We ran DFT-HSE06 on a (001) slab of orthorhombic CaLiAs (Pnma) (3.9 Å film) and found that its surface electron affinity is 1.63 eV.